DFT results

At the PET-OMAD-S (machine-learned potential) level, the yttrium tin sulfide Y2SnS in R-3m, rhombohedral shows a volume of the conventional unit cell (hexagonal axes) of 286.0 Å³ and a number of atoms in the cell of 12.
According to r²SCAN, the neptunium rhodium hydride NpRh3H in Pm-3m, cubic has a conventional cell volume of 67.40 Å³ and a number of atoms in the cell of 5.
According to optB86b-vdW, SnGe4Se4Te in R3m, rhombohedral has a conventional cell volume (hexagonal axes, 30 atoms) of 741.2 Å³.
According to r²SCAN, La2LuAlO6 in R-3 has a cell volume (hexagonal axes) of 382.2 Å³, a number of atoms in the cell of 30 and a volume per atom of 12.74 Å³.
At the GGA-PBEsol level, Ga3P2As in P3m1, trigonal shows a unit cell volume (Z = 1) of 125.6 Å³.
According to N12, YZr3Al8 in P3m1 has a unit-cell volume (Z = 1) of 215.7 Å³.
According to r²SCAN, the Sc-Pt-Al compound ScPt4Al in P4/mmm, tetragonal has a unit cell volume of 183.5 Å³ and a number of formula units Z of 2.
At the r²SCAN level, the lanthanum rhodium silicide La2Rh3Si5 in Ibam, orthorhombic shows a unit cell volume of 700.0 Å³, a number of formula units Z of 4 and a volume per atom of 17.50 Å³.
According to HSE06, Sr3SeS2 in P-3m1, trigonal has a cell volume (6 atoms) of 171.4 Å³.
According to MACE-MPA-0+D3(BJ) (machine-learned potential), InGaNAs in Cm has a volume of the unit cell of 479.5 Å³, a number of atoms in the cell of 24 and a volume per atom of 19.98 Å³.
At the MACE-MPA-0 (machine-learned potential) level, the Hf-Al compound Hf8Al in I4/mmm, tetragonal shows a volume of the conventional unit cell of 385.3 Å³ and a number of atoms in the cell of 18.
At the GGA-PBEsol level, CdAc2O4 in I4/mmm shows a unit cell volume of 230.0 Å³ and a number of atoms in the cell of 14.
At the PBE+U level, MnCoAs2O7 in C2, monoclinic shows a volume of the unit cell of 280.5 Å³ and a number of formula units Z of 2.
According to HSE06, the Co-Ga compound Co7Ga3 in C2/m, monoclinic (remark: doubtful) has a unit cell volume (20 atoms) of 247.7 Å³.
At the HSE06+D3(BJ) level, C14H8S2 in P2_1/c, monoclinic shows a unit cell volume (Z = 2) of 519.8 Å³.
According to r²SCAN, TaW3Ag2 in Cmmm has a unit cell volume (Z = 2) of 199.1 Å³ and a volume per atom of 16.59 Å³.
At the GGA-PBE level, InGa2P2As in Imm2 shows a unit cell volume of 282.0 Å³ and a number of atoms in the cell of 12.
According to r²SCAN, the chromium vanadium sulfide Cr3VS6 in R3, rhombohedral has a unit cell volume (hexagonal axes, Z = 3) of 516.3 Å³.
According to PBE+U, NaAsVO4 in R-3, rhombohedral has a unit cell volume (hexagonal axes, 42 atoms) of 615.7 Å³ and a volume per atom of 14.66 Å³.
At the r²SCAN50 level, Li2Al2SSe3 in C2, monoclinic shows a volume of the unit cell of 349.1 Å³ and a number of formula units Z of 2.
At the MACE-MPA-0 (machine-learned potential) level, BiSbO4 in P-4m2, tetragonal shows a volume of the unit cell of 77.76 Å³ and a number of atoms in the cell of 6.
At the GGA-PBEsol level, the magnesium vanadium oxide MgVO3 in Cmcm, orthorhombic shows a volume of the unit cell of 277.2 Å³ and a number of formula units Z of 4.
According to r²SCAN, CaBPO5 in P3121 has a cell volume V (24 atoms) of 255.4 Å³.
At the r²SCAN level, Rb2Cd2SnTe4 in C2/m shows a unit-cell volume of 664.2 Å³ and a number of formula units Z of 2.